{"compound": "rhombohedral MgGa₂HfO₆", "space_group": "R3, no. 146", "method": "DFT-HSE06", "remark": "doubtful: it includes the strain energy of another functional's geometry", "ΔHf [eV per atom]": -2.63}
{"compound": "monoclinic Co₃Ni₃Cu", "space_group": "P2/m, no. 10", "method": "DFT-r2SCAN", "ΔHf [eV per atom]": 0.00}
{"compound": "In2GeO", "space_group": "I-42d", "method": "MACE-MPA-0 (machine-learned potential)", "ΔHf [eV per atom]": -0.51}
{"compound": "orthorhombic Ca₄Ir₂RuPtN₄", "space_group": "Fmmm, no. 69", "method": "DFT-PBEsol", "ΔHf [eV per atom]": -0.69}
{"compound": "Cu2C", "space_group": "Pnnm", "method": "DFT-r2SCAN", "ΔHf [eV per atom]": 0.88}
{"compound": "tetragonal SrC₂", "space_group": "P4₂/mnm, no. 136", "method": "r2SCAN+rVV10", "ΔHf [eV per atom]": -0.12, "experiment": "SrC2 (tetragonal, I4/mmm): formation enthalpy = -84.5 kJ/mol, or -0.292 eV/atom (298 K)"}
{"compound": "Cs4RbCuO2Te", "space_group": "P4/mmm", "method": "DFT-r2SCAN", "ΔHf [eV per atom]": -1.19}
{"compound": "trigonal ZrTiFe₄", "space_group": "P3̄m1, no. 164", "method": "DFT-r2SCAN", "ΔHf [eV per atom]": -0.20}